Computed values

tetragonal VAgF6 (No. 132), mobile electrons; HSE06 + SOC (remark: The electrons are so heavy that they may hop rather than move in bands, which the calculation assumes); absolute Seebeck coefficient S(T = 300 K) at doping level N = 1e+18 cm⁻³: -842 uV/K; absolute Seebeck coefficient S(T = 300 K) at doping level N = 1e+19 cm⁻³: -644 uV/K; absolute Seebeck coefficient S(T = 300 K) at doping level N = 1e+20 cm⁻³: -446 uV/K; absolute Seebeck coefficient S(T = 300 K) at doping level N = 1e+21 cm⁻³: -250 uV/K
Ge(PO4)F (Pnma), electrons; HSE06 + SOC; absolute Seebeck coefficient S(T = 300 K) at doping level N = 1e+18 cm⁻³: -405 uV/K; absolute Seebeck coefficient S(T = 300 K) at doping level N = 1e+19 cm⁻³: -214 uV/K; absolute Seebeck coefficient S(T = 300 K) at doping level N = 1e+20 cm⁻³: -69 uV/K
BaVO2(PO4) (P21/c), holes; r2SCAN + SOC; absolute Seebeck coefficient S(T = 300 K) at doping level N = 1e+18 cm⁻³: 656 uV/K; absolute Seebeck coefficient S(T = 300 K) at doping level N = 1e+19 cm⁻³: 458 uV/K; absolute Seebeck coefficient S(T = 300 K) at doping level N = 1e+20 cm⁻³: 263 uV/K; absolute Seebeck coefficient S(T = 300 K) at doping level N = 1e+21 cm⁻³: 90 uV/K
orthorhombic Ag2SiTe2Se (No. 36), hole transport; HSE06 + SOC; absolute Seebeck coefficient S(T = 300 K) at doping level N = 1e+18 cm⁻³: 493 uV/K; absolute Seebeck coefficient S(T = 300 K) at doping level N = 1e+19 cm⁻³: 299 uV/K; absolute Seebeck coefficient S(T = 300 K) at doping level N = 1e+20 cm⁻³: 130 uV/K; absolute Seebeck coefficient S(T = 300 K) at doping level N = 1e+21 cm⁻³: 44 uV/K
Y2Se3 (Fddd), holes; HSE06 + SOC; absolute Seebeck coefficient S(T = 300 K) at doping level N = 1e+18 cm⁻³: 487 uV/K; absolute Seebeck coefficient S(T = 300 K) at doping level N = 1e+19 cm⁻³: 292 uV/K; absolute Seebeck coefficient S(T = 300 K) at doping level N = 1e+20 cm⁻³: 121 uV/K; absolute Seebeck coefficient S(T = 300 K) at doping level N = 1e+21 cm⁻³: 26 uV/K
tetragonal InCuSr2O3S (No. 129), mobile electrons; r2SCAN + SOC; absolute Seebeck coefficient S(T = 300 K) at doping level N = 1e+18 cm⁻³: -326 uV/K; absolute Seebeck coefficient S(T = 300 K) at doping level N = 1e+19 cm⁻³: -146 uV/K; absolute Seebeck coefficient S(T = 300 K) at doping level N = 1e+20 cm⁻³: -39 uV/K
monoclinic PdNdKO3 (No. 12), mobile electrons; r2SCAN + SOC (remark: The undoped crystal's own electrons and holes change the coefficient by 10 μV/K or more up to 10¹⁹ per cm³ at 900 K, and the second set's often at heavier doping and lower temperature too. Those values hang on the gap, and on giving electrons and holes the same relaxation time. r2SCAN usually makes a gap too narrow. In the DFT code and without spin-orbit coupling, HSE06 gives these bands a gap of 2.35 eV); absolute Seebeck coefficient S(T = 300 K) at doping level N = 1e+18 cm⁻³: -614 uV/K; absolute Seebeck coefficient S(T = 300 K) at doping level N = 1e+19 cm⁻³: -416 uV/K; absolute Seebeck coefficient S(T = 300 K) at doping level N = 1e+20 cm⁻³: -222 uV/K; absolute Seebeck coefficient S(T = 300 K) at doping level N = 1e+21 cm⁻³: -45 uV/K
cubic TlNaK2F6 (No. 225), mobile electrons; HSE06 + SOC; absolute Seebeck coefficient S(T = 300 K) at doping level N = 1e+18 cm⁻³: -451 uV/K; absolute Seebeck coefficient S(T = 300 K) at doping level N = 1e+19 cm⁻³: -257 uV/K; absolute Seebeck coefficient S(T = 300 K) at doping level N = 1e+20 cm⁻³: -95 uV/K; absolute Seebeck coefficient S(T = 300 K) at doping level N = 1e+21 cm⁻³: -23 uV/K
triclinic Al2Ru3Si3 (No. 2), mobile electrons; HSE06 + SOC; absolute Seebeck coefficient S(T = 300 K) at doping level N = 1e+18 cm⁻³: -535 uV/K; absolute Seebeck coefficient S(T = 300 K) at doping level N = 1e+19 cm⁻³: -340 uV/K; absolute Seebeck coefficient S(T = 300 K) at doping level N = 1e+20 cm⁻³: -173 uV/K; absolute Seebeck coefficient S(T = 300 K) at doping level N = 1e+21 cm⁻³: -94 uV/K
CdIn2GeAs4 (I-42m), holes; r2SCAN + SOC (remark: The undoped crystal's own electrons and holes change the coefficient by 10 μV/K or more up to 10¹⁸ per cm³ at 300 K, up to 10¹⁹ at 600 K and up to 10¹⁹ at 900 K, and the second set's often at heavier doping and lower temperature too. Those values, of which some even have their sign reversed, hang on the gap, and on giving electrons and holes the same relaxation time. r2SCAN usually makes a gap too narrow. HSE06 gives these bands a gap of 0.44 eV); absolute Seebeck coefficient S(T = 300 K) at doping level N = 1e+18 cm⁻³: 295 uV/K; absolute Seebeck coefficient S(T = 300 K) at doping level N = 1e+19 cm⁻³: 222 uV/K; absolute Seebeck coefficient S(T = 300 K) at doping level N = 1e+20 cm⁻³: 105 uV/K; absolute Seebeck coefficient S(T = 300 K) at doping level N = 1e+21 cm⁻³: 41 uV/K
triclinic AgH3C5O3S (No. 2), mobile electrons; HSE06 + SOC (remark: The electrons are so heavy that they may hop rather than move in bands, which the calculation assumes); absolute Seebeck coefficient S(T = 300 K) at doping level N = 1e+18 cm⁻³: -683 uV/K; absolute Seebeck coefficient S(T = 300 K) at doping level N = 1e+19 cm⁻³: -484 uV/K; absolute Seebeck coefficient S(T = 300 K) at doping level N = 1e+20 cm⁻³: -287 uV/K; absolute Seebeck coefficient S(T = 300 K) at doping level N = 1e+21 cm⁻³: -93 uV/K
trigonal yttrium fluoride (YF3) (No. 165), mobile electrons; HSE06 + SOC (remark: The electrons are so heavy that they may hop rather than move in bands, which the calculation assumes); absolute Seebeck coefficient S(T = 300 K) at doping level N = 1e+18 cm⁻³: -793 uV/K; absolute Seebeck coefficient S(T = 300 K) at doping level N = 1e+19 cm⁻³: -595 uV/K; absolute Seebeck coefficient S(T = 300 K) at doping level N = 1e+20 cm⁻³: -396 uV/K; absolute Seebeck coefficient S(T = 300 K) at doping level N = 1e+21 cm⁻³: -197 uV/K
costibite (cobalt antimony sulfide), hole transport; r2SCAN + SOC (remark: The undoped crystal's own electrons and holes change the coefficient by 10 μV/K or more up to 10²⁰ per cm³ at 300 K, up to 10²⁰ at 600 K and up to 10²⁰ at 900 K, and the second set's often at heavier doping and lower temperature too. Those values, of which some even have their sign reversed, hang on the overlap, and on giving electrons and holes the same relaxation time. r2SCAN can close a real gap. HSE06 gives these bands a gap of 0.58 eV); absolute Seebeck coefficient S(T = 300 K) at doping level N = 1e+18 cm⁻³: 22 uV/K; absolute Seebeck coefficient S(T = 300 K) at doping level N = 1e+19 cm⁻³: 33 uV/K; absolute Seebeck coefficient S(T = 300 K) at doping level N = 1e+20 cm⁻³: 86 uV/K; absolute Seebeck coefficient S(T = 300 K) at doping level N = 1e+21 cm⁻³: 28 uV/K
hexagonal lanthanum fluoride (LaF3) (No. 185), mobile electrons; r2SCAN + SOC (remark: The electrons are so heavy that they may hop rather than move in bands, which the calculation assumes); absolute Seebeck coefficient S(T = 300 K) at doping level N = 1e+18 cm⁻³: -824 uV/K; absolute Seebeck coefficient S(T = 300 K) at doping level N = 1e+19 cm⁻³: -626 uV/K; absolute Seebeck coefficient S(T = 300 K) at doping level N = 1e+20 cm⁻³: -427 uV/K; absolute Seebeck coefficient S(T = 300 K) at doping level N = 1e+21 cm⁻³: -227 uV/K
cubic Al3GaN4 (No. 215), mobile electrons; r2SCAN + SOC; absolute Seebeck coefficient S(T = 300 K) at doping level N = 1e+18 cm⁻³: -494 uV/K; absolute Seebeck coefficient S(T = 300 K) at doping level N = 1e+19 cm⁻³: -297 uV/K; absolute Seebeck coefficient S(T = 300 K) at doping level N = 1e+20 cm⁻³: -120 uV/K; absolute Seebeck coefficient S(T = 300 K) at doping level N = 1e+21 cm⁻³: -29 uV/K
tetragonal RhSbO4 (No. 109), mobile electrons; HSE06 + SOC; absolute Seebeck coefficient S(T = 300 K) at doping level N = 1e+18 cm⁻³: -387 uV/K; absolute Seebeck coefficient S(T = 300 K) at doping level N = 1e+19 cm⁻³: -198 uV/K; absolute Seebeck coefficient S(T = 300 K) at doping level N = 1e+20 cm⁻³: -60 uV/K
cubic rubidium hexaiodotellurate (Rb2TeI6) (No. 225), hole transport; HSE06 + SOC; absolute Seebeck coefficient S(T = 300 K) at doping level N = 1e+18 cm⁻³: 637 uV/K; absolute Seebeck coefficient S(T = 300 K) at doping level N = 1e+19 cm⁻³: 439 uV/K; absolute Seebeck coefficient S(T = 300 K) at doping level N = 1e+20 cm⁻³: 248 uV/K; absolute Seebeck coefficient S(T = 300 K) at doping level N = 1e+21 cm⁻³: 80 uV/K
orthorhombic RuTaP (No. 62), mobile electrons; HSE06 + SOC; absolute Seebeck coefficient S(T = 300 K) at doping level N = 1e+18 cm⁻³: -3 uV/K; absolute Seebeck coefficient S(T = 300 K) at doping level N = 1e+19 cm⁻³: -3 uV/K; absolute Seebeck coefficient S(T = 300 K) at doping level N = 1e+20 cm⁻³: -3 uV/K; absolute Seebeck coefficient S(T = 300 K) at doping level N = 1e+21 cm⁻³: -3 uV/K
cubic SiAs4Se8 (No. 216), mobile electrons; HSE06 + SOC; absolute Seebeck coefficient S(T = 300 K) at doping level N = 1e+18 cm⁻³: -418 uV/K; absolute Seebeck coefficient S(T = 300 K) at doping level N = 1e+19 cm⁻³: -227 uV/K; absolute Seebeck coefficient S(T = 300 K) at doping level N = 1e+20 cm⁻³: -78 uV/K; absolute Seebeck coefficient S(T = 300 K) at doping level N = 1e+21 cm⁻³: -19 uV/K
tetragonal bismuth copper oxysulfide (BiCuOS) (No. 129), mobile electrons; HSE06 + SOC; absolute Seebeck coefficient S(T = 300 K) at doping level N = 1e+18 cm⁻³: -340 uV/K; absolute Seebeck coefficient S(T = 300 K) at doping level N = 1e+19 cm⁻³: -160 uV/K; absolute Seebeck coefficient S(T = 300 K) at doping level N = 1e+20 cm⁻³: -73 uV/K
wurtzite AlP (P63mc), electrons; r2SCAN + SOC; absolute Seebeck coefficient S(T = 300 K) at doping level N = 1e+18 cm⁻³: -509 uV/K; absolute Seebeck coefficient S(T = 300 K) at doping level N = 1e+19 cm⁻³: -314 uV/K; absolute Seebeck coefficient S(T = 300 K) at doping level N = 1e+20 cm⁻³: -142 uV/K; absolute Seebeck coefficient S(T = 300 K) at doping level N = 1e+21 cm⁻³: -61 uV/K
orthorhombic AgNa2Sb (No. 63), hole transport; r2SCAN + SOC (remark: The undoped crystal's own electrons and holes change the coefficient by 10 μV/K or more up to 10¹⁸ per cm³ at 900 K, and the second set's often at heavier doping and lower temperature too. Those values hang on the gap, and on giving electrons and holes the same relaxation time. r2SCAN usually makes a gap too narrow. HSE06 gives these bands a gap of 0.99 eV); absolute Seebeck coefficient S(T = 300 K) at doping level N = 1e+18 cm⁻³: 443 uV/K; absolute Seebeck coefficient S(T = 300 K) at doping level N = 1e+19 cm⁻³: 256 uV/K; absolute Seebeck coefficient S(T = 300 K) at doping level N = 1e+20 cm⁻³: 130 uV/K; absolute Seebeck coefficient S(T = 300 K) at doping level N = 1e+21 cm⁻³: 63 uV/K
PbCN2 (Pnma), electrons; HSE06 + SOC; absolute Seebeck coefficient S(T = 300 K) at doping level N = 1e+18 cm⁻³: -490 uV/K; absolute Seebeck coefficient S(T = 300 K) at doping level N = 1e+19 cm⁻³: -294 uV/K; absolute Seebeck coefficient S(T = 300 K) at doping level N = 1e+20 cm⁻³: -120 uV/K; absolute Seebeck coefficient S(T = 300 K) at doping level N = 1e+21 cm⁻³: -26 uV/K
tetragonal TaZn2LaBa2O8 (No. 123), mobile electrons; HSE06 + SOC; absolute Seebeck coefficient S(T = 300 K) at doping level N = 1e+18 cm⁻³: -456 uV/K; absolute Seebeck coefficient S(T = 300 K) at doping level N = 1e+19 cm⁻³: -258 uV/K; absolute Seebeck coefficient S(T = 300 K) at doping level N = 1e+20 cm⁻³: -74 uV/K
monoclinic Al2Te5 (No. 12), mobile electrons; HSE06 + SOC; absolute Seebeck coefficient S(T = 300 K) at doping level N = 1e+18 cm⁻³: -436 uV/K; absolute Seebeck coefficient S(T = 300 K) at doping level N = 1e+19 cm⁻³: -243 uV/K; absolute Seebeck coefficient S(T = 300 K) at doping level N = 1e+20 cm⁻³: -95 uV/K; absolute Seebeck coefficient S(T = 300 K) at doping level N = 1e+21 cm⁻³: -39 uV/K
K2Sn2O3 (I213), holes; HSE06 + SOC; absolute Seebeck coefficient S(T = 300 K) at doping level N = 1e+18 cm⁻³: 318 uV/K; absolute Seebeck coefficient S(T = 300 K) at doping level N = 1e+19 cm⁻³: 140 uV/K; absolute Seebeck coefficient S(T = 300 K) at doping level N = 1e+20 cm⁻³: 39 uV/K
HgCdO2 (C2/m), holes; HSE06 + SOC; absolute Seebeck coefficient S(T = 300 K) at doping level N = 1e+18 cm⁻³: 705 uV/K; absolute Seebeck coefficient S(T = 300 K) at doping level N = 1e+19 cm⁻³: 507 uV/K; absolute Seebeck coefficient S(T = 300 K) at doping level N = 1e+20 cm⁻³: 316 uV/K; absolute Seebeck coefficient S(T = 300 K) at doping level N = 1e+21 cm⁻³: 146 uV/K
cubic BeZn3Se4 (No. 215), hole transport; HSE06 + SOC; absolute Seebeck coefficient S(T = 300 K) at doping level N = 1e+18 cm⁻³: 513 uV/K; absolute Seebeck coefficient S(T = 300 K) at doping level N = 1e+19 cm⁻³: 317 uV/K; absolute Seebeck coefficient S(T = 300 K) at doping level N = 1e+20 cm⁻³: 141 uV/K; absolute Seebeck coefficient S(T = 300 K) at doping level N = 1e+21 cm⁻³: 46 uV/K
orthorhombic LuSBr (No. 59), hole transport; r2SCAN + SOC; absolute Seebeck coefficient S(T = 300 K) at doping level N = 1e+18 cm⁻³: 473 uV/K; absolute Seebeck coefficient S(T = 300 K) at doping level N = 1e+19 cm⁻³: 281 uV/K; absolute Seebeck coefficient S(T = 300 K) at doping level N = 1e+20 cm⁻³: 131 uV/K; absolute Seebeck coefficient S(T = 300 K) at doping level N = 1e+21 cm⁻³: 49 uV/K
trigonal Mo2Ag6O7ClF3 (No. 156), hole transport; r2SCAN + SOC; absolute Seebeck coefficient S(T = 300 K) at doping level N = 1e+18 cm⁻³: 658 uV/K; absolute Seebeck coefficient S(T = 300 K) at doping level N = 1e+19 cm⁻³: 460 uV/K; absolute Seebeck coefficient S(T = 300 K) at doping level N = 1e+20 cm⁻³: 267 uV/K; absolute Seebeck coefficient S(T = 300 K) at doping level N = 1e+21 cm⁻³: 88 uV/K
monoclinic ZrAg2Sr2S5 (No. 12), hole transport; HSE06 + SOC; absolute Seebeck coefficient S(T = 300 K) at doping level N = 1e+18 cm⁻³: 446 uV/K; absolute Seebeck coefficient S(T = 300 K) at doping level N = 1e+19 cm⁻³: 253 uV/K; absolute Seebeck coefficient S(T = 300 K) at doping level N = 1e+20 cm⁻³: 95 uV/K; absolute Seebeck coefficient S(T = 300 K) at doping level N = 1e+21 cm⁻³: 26 uV/K
orthorhombic PtBaS2 (No. 63), hole transport; r2SCAN + SOC (remark: The undoped crystal's own electrons and holes change the coefficient by 10 μV/K or more up to 10¹⁹ per cm³ at 300 K, up to 10²⁰ at 600 K and up to 10²⁰ at 900 K, and the second set's often at heavier doping and lower temperature too. Those values, of which some even have their sign reversed, hang on the gap, and on giving electrons and holes the same relaxation time. r2SCAN usually makes a gap too narrow. HSE06 gives these bands a gap of 0.92 eV); absolute Seebeck coefficient S(T = 300 K) at doping level N = 1e+18 cm⁻³: 252 uV/K; absolute Seebeck coefficient S(T = 300 K) at doping level N = 1e+19 cm⁻³: 428 uV/K; absolute Seebeck coefficient S(T = 300 K) at doping level N = 1e+20 cm⁻³: 244 uV/K; absolute Seebeck coefficient S(T = 300 K) at doping level N = 1e+21 cm⁻³: 69 uV/K